Calculated properties

crystal & space group & method & remark & total magnetization per formula unit [μ_B] \\
\hline
L10 NiFe & - & vdW-DF-C09 & - & 3.28 \\
BaCu$_{2}$O$_{4}$ & #65 & r²SCAN & - & 0.00 \\
Ac$_{3}$SbO$_{3}$ & #62 & r²SCAN & - & 0.00 \\
Ba$_{4}$Sn$_{11}$RuO$_{16}$ & #1 & HSEsol & - & 0.00 \\
Mg$_{3}$Zn$_{2}$O$_{5}$ & #166 & r²SCAN & - & 0.00 \\
AgCuWSe$_{4}$ & #23 & r²SCAN+D4 & - & 0.00 \\
Tl2AgPu3O12 & C2/m & r²SCAN & - & 1.00 \\
VWMoSe$_{6}$ & #156 & PBEsol & - & 0.00 \\
Nd$_{2}$Rh$_{3}$CuGe$_{4}$ & #21 & r²SCAN & 4f moments left out & 0.00 \\
Ac$_{2}$ScGaO$_{6}$ & #148 & r²SCAN & - & 0.00 \\
VFe$_{3}$ & #225 & PBE & - & 4.93 \\
MoNi5Cu2 & I4/mmm & r²SCAN & - & 0.00 \\
BaGeSi3O9 & P-6c2 & r²SCAN & - & 0.00 \\
In2Se3 & Cmc21 & r²SCAN+rVV10 & - & 0.00 \\
Be$_{2}$GeON$_{2}$ & #26 & r²SCAN & - & 0.00 \\
LaMgCu2 & Fm-3m & r²SCAN & - & 0.00 \\
rubidium orthovanadate & #4 & r²SCAN & - & 0.00 \\
Mg4SnO5 & I4/m & r²SCAN+rVV10 & - & 0.00 \\
cubic holmium copper iron oxide (HoCu3Fe4O12) & Im-3, No. 204 & r²SCAN+U & 4f moments left out & 0.00 \\
YCo$_{3}$NiB & #191 & PBEsol & doubtful & 0.00 \\
Cs$_{2}$NaCu$_{3}$F$_{12}$ & #5 & r²SCAN & - & 0.00 \\
SrGa$_{2}$Te$_{4}$ & #66 & r²SCAN & - & 0.00 \\
Mn$_{2}$CuIn$_{3}$ & #123 & r²SCAN & another spin order may be lower & 7.46 \\
MnBiTe$_{3}$ & #12 & vdW-DF-C09 & - & 0.00 \\
CoPt & #166 & rev-vdW-DF2 & - & 2.09 \\
MnTi$_{2}$O$_{4}$ & #63 & r²SCAN+U & - & 0.00 \\
bismuth tantalate & #52 & r²SCANh & - & 0.00 \\
RuZn & Pm-3m & r²SCAN & - & 1.15 \\
RbLa$_{2}$Mn$_{2}$O$_{7}$ & #139 & r²SCAN & - & 0.00 \\
Li$_{3}$CaMnN$_{3}$ & #148 & PBEsol & - & 0.00 \\
V2Ir5Mn & Amm2 & r²SCAN & doubtful; another spin order may be lower & 2.48 \\
Re$_{2}$VS$_{4}$Se$_{2}$ & #156 & optB88-vdW & another spin order may be lower & 0.85 \\